1. ScMgSb in P4/nmm: r²SCAN d(log moment)/d(log volume) -0.46, B 53.2 GPa
2. ZnGa2Te4 in I-42m, at 600 K: r2SCAN+rVV10 lattice thermal conductivity along the a axis within a single 100 nm grain 2.3 W/mK, phonon thermal conductivity in the b direction inside one 100 nm grain 2.3 W/mK, κL ∥ c (within one 100 nm grain) 1.6 W/mK
3. Sc3PoI7 in P3m1: r2SCAN+rVV10 nearest-neighbour bond length d(Sc–I) 2.89 Å, nearest-neighbour bond length d(Sc–Po) 2.92 Å
4. Ca5Bi3O12 in P-62m: r²SCAN average atomic basin volume of calcium from Bader analysis 11.9 Å³, average atomic basin volume of bismuth from Bader analysis 13.7 Å³, average atomic basin volume of oxygen from Bader analysis 14.6 Å³
5. BaLa2PtO5 in P4/mbm, Pt on La's site: r2SCAN with HSE06 band edges ZPL (e⁻ capture at q = -1) 1.89 eV, reorganisation energy λ for electron capture by a centre of charge -1 1.72 eV, average phonon energy for electron capture in charge state -1 34 meV, Huang–Rhys factor (lower bound) for electron capture in the -1 charge state 50.6, classical energy barrier to non-radiative electron capture by the defect in charge state -1 0.00 eV
6. KIrF6 in R-3, (02-21) surface, ending in F over half a plane of K and F: r²SCAN surface formation energy 0.18 J/m2
7. NdMg2Pd9 in P4/mmm: r²SCAN nearest-neighbour bond length d(Mg–Pd) 2.75 Å, shortest Pd–Pd distance 2.76 Å, nearest-neighbour bond length d(Nd–Pd) 2.88 Å
8. Ti3AlN in Pm-3m: r²SCAN crystal density 4.41 g/cm³, energy above the convex hull of competing phases 54 meV per atom, energy of cohesion 5.52 eV/atom, DOS(EF) 0.78 per eV per atom
9. Ti3Sn in Pm-3m: BEEF-vdW lowest zone-center optical phonon frequency (negative if imaginary) 157.9 cm^-1
10. Ba2Al in C2/m, (010) surface, 6.8 Å film: GGA-PBEsol surface formation energy 0.40 J/m2
11. PuSbO5 in C2/c: r2SCAN+U hull distance 10 meV per atom, crystal density 7.64 g/cm³
12. CaLaSn in I4/mmm: r²SCAN per-atom electron population of the occupied La(5d) states 2.0, centroid of the occupied La 5d PDOS (EF = 0) -1.40 eV, per-atom electron population of the occupied La(4f) states 0.1, centroid of the occupied La 4f PDOS (EF = 0) -1.01 eV, per-atom electron population of the occupied Sn(5s) states 1.5, centroid of the occupied Sn 5s PDOS (EF = 0) -6.86 eV
13. MoCu5 in Cmmm, on the lattice of MoNi5: GGA-PBEsol mean density of states in a window of roughly ±0.2 eV centred on EF 0.920 states/eV per atom
14. La4Ti3O12 in P-1: r²SCAN single-crystal elastic constant C44 80.9 GPa, single-crystal elastic constant C55 75.6 GPa, single-crystal elastic constant C66 75.5 GPa, single-crystal elastic constant C14 5.2 GPa, single-crystal elastic constant C15 1.0 GPa, single-crystal elastic constant C16 4.3 GPa
15. La3InO3 in C2/m: r²SCAN per-atom electron population of the occupied La(5d) states 1.4, centroid of the occupied La 5d PDOS (EF = 0) -3.92 eV, per-atom electron population of the occupied La(4f) states 0.2, centroid of the occupied La 4f PDOS (EF = 0) -3.45 eV, per-atom electron population of the occupied In(5s) states 1.3, centroid of the occupied In 5s PDOS (EF = 0) -4.83 eV
16. V2InO6 in C2/m, +0.75% biaxial strain in the (001) plane: PBEsol+DMFT largest lasting magnetic moment of any d shell in the paramagnetic regime 0.428 μB, largest instantaneous d-shell moment m_inst 1.493 μB, mass enhancement m*/m 1.683
17. P63/mmc Zr(0001) on R-3m CdCN2(01-12): r2SCAN+rVV10 shortest interatomic distance across the interface 2.23 Å, dipole potential step across the interface 0.98 eV
18. MgZn2N2 in P-3m1: HSE net magnetization 0.00 μB/atom
19. BaCa5Te6 in C2/m, Ba self-interstitial (Ba_{i}): r2SCAN+rVV10 with HSE06 band edges (remark: further charges may be stable) number of unpaired electrons in the +2 charge state 0.00, number of unpaired electrons in the +1 charge state 1, number of unpaired electrons in the 0 charge state 2
20. Ni2ZnGa in P4/mmm: r²SCAN single-crystal elastic constant C11 178 GPa, single-crystal elastic constant C12 172 GPa, single-crystal elastic constant C13 167 GPa, single-crystal elastic constant C33 184 GPa, single-crystal elastic constant C44 112 GPa, single-crystal elastic constant C66 114 GPa
21. ordered Ge0.1875Si0.8125 in P1: r²SCAN calculated band gap 0.75 eV
22. Ti6PtAs2 in P-62m: r²SCAN total DOS at the Fermi energy calculated with SOC 0.72 per eV per atom
23. Ca8IrPd2 in C2/m: r²SCAN calculated band gap 0.00 eV
24. C5H12N8O8 in I-4: r2SCAN+rVV10 mean Bader charge on carbon atoms 0.28 e, mean Bader charge on hydrogen atoms 0.24 e, mean Bader charge on oxygen atoms -0.53 e, mean Bader charge on nitrogen atoms -0.01 e
25. CaAl2SiO6 in Cc, Mn substitutional on Al (Mn_{Al}), site 4a at 0.3 0.4 0.97, in the growth that favours it most: r2SCAN with HSE06 band edges (remark: further charges may be stable) ΔEf(q = -1) with the Fermi energy at the VBM 5.43 eV, ΔEf(q = -2) with the Fermi energy at the VBM 11.59 eV
26. BaMg4Ge2 in P42/mnm: r²SCAN imaginary dielectric function ε2 (interband only) at 0.5 eV 38, imaginary dielectric function ε2 (interband only) at 0.75 eV 26, imaginary dielectric function ε2 (interband only) at 1 eV 19, imaginary dielectric function ε2 (interband only) at 1.25 eV 24, imaginary dielectric function ε2 (interband only) at 1.5 eV 24, imaginary dielectric function ε2 (interband only) at 2 eV 23
27. Ac3O4Br in Cmcm: r²SCAN electron band mass 0.38 m_e
28. La3Rh2Zn4 in C2/m: r²SCAN (remark: metallic, and in good metals electrons carry most of the heat) B/G ratio 4.50, longitudinal sound velocity 3.45 km/s, S-wave velocity VS 1.43 km/s, mean sound velocity vm 1.61 km/s, TD 171 K, minimum lattice thermal conductivity κ_min 0.44 W/mK
29. Ti4MoCo3 in P4/mmm: r²SCAN d(log moment)/d(log volume) 2.20
30. Pb2(BO3)Br in P321, holes: r2SCAN + spin-orbit coupling Seebeck coefficient at 600 K and a carrier concentration of 1e+18 cm⁻³ 746 μV/K, Seebeck coefficient at 600 K and a carrier concentration of 1e+19 cm⁻³ 548 μV/K, Seebeck coefficient at 600 K and a carrier concentration of 1e+20 cm⁻³ 352 μV/K, Seebeck coefficient at 600 K and a carrier concentration of 1e+21 cm⁻³ 167 μV/K
31. amorphous WO3, Co on W's site: HSE (remark: this method missed its lab check; a learned potential made the glass; often inside a band) std. dev. over sites, vertical level vs. VBM, -2 → -3 0.48 eV
32. K3Hg2 in Immm: r²SCAN worst-axis resistivity scaling figure of merit ρ0 × λ 43.9 ×10⁻¹⁶ Ω m²